Simulation summary

Q: What does HSE06 give for Zr<sub>6</sub>CN (P-31c)?
A: The calculated bandgap energy is 0.00 eV.

Task: estimate the r2SCAN result for Cl substituting for O in melt-quenched amorphous O<sub>0.625</sub>Al<sub>0.25</sub>Hf<sub>0.125</sub> (mean of the individual site values, E<sub>F</sub> at the valence band top, Δμ = 0 relative to the Cl<sub>2</sub> and O<sub>2</sub> molecules) (remark: the same calculation in HSE06 failed its lab check; a learned potential made the glass).
Answer: formation energy E^f[X^q] at q = +1 1.24 eV, formation energy E^f[X^q] at q = 0 5.16 eV and formation energy E^f[X^q] at q = -1 8.90 eV

Task: estimate the r2SCAN result for Ba<sub>2</sub>YAuO<sub>6</sub> (Fm-3m).
Answer: elastic stiffness C11 289 GPa, elastic stiffness C12 68.3 GPa and elastic stiffness C44 64.8 GPa

Task: estimate the r2SCAN with HSE06 band edges result for Zr substituting for Sc in scandium orthoniobate (ScNbO<sub>4</sub>) (Pnc2) (growth conditions most conducive to defect formation) (remark: further charges may be stable).
Answer: E<sub>f</sub>(q = +1, E<sub>F</sub> = E<sub>VBM</sub>) -3.79 eV and E<sub>f</sub>(q = 0, E<sub>F</sub> = E<sub>VBM</sub>) 0.38 eV

Task: estimate the r2SCAN+U result for YCo4Au3O12 (Im-3).
Answer: average Y Bader charge 2.28 e, average Co Bader charge 1.54 e, average Au Bader charge 1.26 e and average O Bader charge -1.02 e

Q: What does r2SCAN give for CaAgGa (Imm2)?
A: The V/N is 21.8 Å³ per atom.

Task: estimate the r2SCAN + spin-orbit coupling result for ordered Ga<sub>0.5</sub>Al<sub>0.5</sub>Sb (P-4m2) (remark: The undoped crystal's own electrons and holes change the coefficient by 10 μV/K or more up to 10¹⁸ per cm³ at 600 K and up to 10¹⁹ at 900 K, and the second set's often at heavier doping and lower temperature too. Those values hang on the gap, and on giving electrons and holes the same relaxation time. r2SCAN usually makes a gap too narrow. HSE06 gives these bands a gap of 0.86 eV).
Answer: electrical conductivity per relaxation time σ/τ of the undoped material at 300 K 2.8e-05 ×10¹⁸ per Ω m s, electrical conductivity per relaxation time σ/τ of the undoped material at 600 K 0.018 ×10¹⁸ per Ω m s and electrical conductivity per relaxation time σ/τ of the undoped material at 900 K 0.21 ×10¹⁸ per Ω m s

Q: What does HSE06 give for Ba<sub>2</sub>CaIr<sub>3</sub>O<sub>12</sub> (C2/m)?
A: The calculated band gap in one spin channel is 0.53 eV.

Q: What does r2SCAN+rVV10 give for TlRe<sub>3</sub>Se<sub>4</sub>Cl<sub>2</sub> (P-1)?
A: The average Bader volume of Tl is 31.2 Å³, the average Bader volume of Re is 14.0 Å³, the average Bader volume of Se is 27.5 Å³ and the average Bader volume of Cl is 26.5 Å³.

Q: What does r2SCAN give for the 119Sn nuclear gamma resonance (NGR) spectrum of Er<sub>2</sub>Ni<sub>2</sub>Sn (P4/mbm)?
A: The Sn Mössbauer shift δ (w.r.t. CaSnO<sub>3</sub> or SnO<sub>2</sub>) is 1.71 mm/s, the quadrupolar splitting for Sn is -0.86 mm/s, the electric field gradient V<sub>zz</sub> at Sn is 10.4 ×10²¹ V/m² and the EFG asymmetry (Sn) is 0.00.

Task: estimate the HSE06 result for the (100) surface of Pr<sub>3</sub>NS<sub>3</sub> (Pnma) (outermost layer S, subsurface Pr, from the bulk band edges) (remark: 4f levels left out).
Answer: E<sub>vac</sub> − E<sub>CBM</sub> 3.26 eV

Q: What does rev-vdW-DF2 give for C<sub>6</sub>H<sub>4</sub>N<sub>2</sub>Se (P2<sub>1</sub>/c) (P = 3 GPa) (remark: doubtful)?
A: The effective mass of electrons is 2.51 mₑ.

Q: What does r2SCAN give for low-temperature monoclinic bismuth orthophosphate?
A: The m<sub>e</sub>* (DOS) is 1.3 mₑ, the conduction-band effective DOS at 300 K is 3.7e+19 cm^-3, the spacing of the two lowest CBs is 0.00 eV, the m<sub>h</sub> is 2.5 mₑ, the hole density-of-states effective mass is 2.9 mₑ and the effective density of states in the valence band at 300 K is 1.3e+20 cm^-3.

Q: What does HSE06 give for LiFeSe<sub>2</sub> (P4<sub>2</sub>/mcm)?
A: The calculated minimum direct band gap is 1.61 eV.

Q: What does r2SCAN+rVV10 give for Rb8As2Te (Immm)?
A: The m<sub>e</sub>* (DOS) is 0.21 mₑ, the conduction-band effective DOS at 300 K is 2.4e+18 cm^-3, the spacing of the two lowest CBs is 1.05 eV, the m<sub>h</sub> is 3.5 mₑ, the hole density-of-states effective mass is 4.7 mₑ and the effective density of states in the valence band at 300 K is 2.5e+20 cm^-3.

Task: estimate the LDA result for a neutral O monovacancy (site 1 of 4) in O<sub>2</sub>I (P2<sub>1</sub>/c) (O-rich case, periodic cell with 24 atoms) (remark: doubtful: it includes the strain energy of another functional's geometry).
Answer: defect formation enthalpy ΔH<sub>f</sub> 0.88 eV

Q: What does DD-PBE0 give for CaZn2P2 (P-3m1) (+3% uniaxial strain along [11-20])?
A: The calculated direct band gap is 1.390 eV.

Task: estimate the r2SCAN result for Fr<sub>2</sub>KScF<sub>6</sub> (Fm-3m).
Answer: V/N 19.9 Å³ per atom

Task: estimate the r2SCAN+rVV10 with HSE06 band edges result for 4H SiC(11-20) with a ZnSnF<sub>6</sub>(01-12) overlayer.
Answer: VBM of ZnSnF<sub>6</sub> relative to SiC -3.98 eV and CBM of ZnSnF<sub>6</sub> relative to SiC -0.795 eV

Q: What does r2SCAN give for the 193Ir nuclear gamma resonance (NGR) spectrum of Ca<sub>2</sub>TiIr<sub>4</sub>Ge<sub>3</sub> (P-4m2)?
A: The ⟨δ⟩ relative to Ir metal is 0.49 mm/s.

Task: estimate the r2SCAN+U result for Bi<sub>2</sub>FeIrO<sub>8</sub> (Cmmm).
Answer: bulk modulus B 147 GPa

Q: What does PBEsol give for AgTlGeSe<sub>4</sub> (I-4)?
A: The single-crystal elastic constant C44 is 20.44 GPa, the Poisson's ratio (Voigt–Reuss–Hill average) is 0.283, the polycrystalline P-wave velocity is 2.941 km s⁻¹, the transverse wave speed c<sub>T</sub> in a polycrystalline solid is 1.619 km s⁻¹ and the Debye temperature from elastic constants is 182.0 K.

Q: What does r2SCAN+rVV10 give for C<sub>18</sub>H<sub>8</sub>CuF<sub>4</sub>N<sub>2</sub>O<sub>4</sub> (P-1)?
A: The elastic stiffness C24 is -0.8 GPa, the elastic stiffness C25 is -1.4 GPa, the elastic stiffness C26 is 8.0 GPa, the elastic stiffness C34 is -4.0 GPa, the elastic stiffness C35 is -3.8 GPa and the elastic stiffness C36 is 0.8 GPa.

Task: estimate the r2SCAN+rVV10 result for P63/mmc Pt2B(0001) on P63/mmc CuAlO2(11-20).
Answer: shortest distance across the interface 2.52 Å and interfacial dipole energy 0.95 eV

Q: What does r2SCAN+SOC give for Sc2PSe (Pmmn)?
A: The density of states within about 0.2 eV of the Fermi energy is 0.331 states/eV per atom.

Task: estimate the r2SCAN result for LiRhGa2 (Fm-3m).
Answer: elastic shear modulus 41.1 GPa, modulus of elasticity 111 GPa, transverse contraction ratio 0.35, volumetric mass density 7.64 g/cm³, bulk modulus 126 GPa and universal anisotropy index A^U 7.4

Q: What does r2SCAN give for Ba<sub>6</sub>NiAgAu<sub>2</sub> (R3)?
A: The ħω_p is 1.80 eV, the RMS Fermi velocity is 2.84 ×10⁵ m/s, the ρ<sub>0λ</sub> product is 46.3 ×10⁻¹⁶ Ω m², the ħω_p,min is 1.65 eV, the maximum plasma energy ħω_p is 2.08 eV and the electrical resistivity times electron mean free path (ρ·λ) for transport along the best axis is 38.9 ×10⁻¹⁶ Ω m².

Task: estimate the r2SCAN result for ScNi<sub>9</sub>Ge<sub>2</sub> (P4/mmm).
Answer: V/N 11.5 Å³ per atom

Task: estimate the r2SCAN with HSE06 band edges result for a N self-interstitial in Be<sub>2</sub>PN<sub>3</sub> (Cmc2<sub>1</sub>).
Answer: charge-state transition level (-/3-) referenced to the VBM 5.69 eV and charge-state transition level (-/3-) under the CBM 0.64 eV

Task: estimate the vdW-DF2 result for TaTiSiC3 (P3m1).
Answer: enthalpy of formation -0.19 eV per atom

Task: estimate the r2SCAN result for the (010) surface of Y<sub>7</sub>In<sub>3</sub>N<sub>2</sub> (Cmmm) (outermost layer Y, subsurface In).
Answer: surface formation energy 0.66 J m⁻²

Task: estimate the r2SCAN result for the (10-2) surface of BaWN<sub>3</sub> (P2<sub>1</sub>/c).
Answer: surface formation energy 0.65 J m⁻²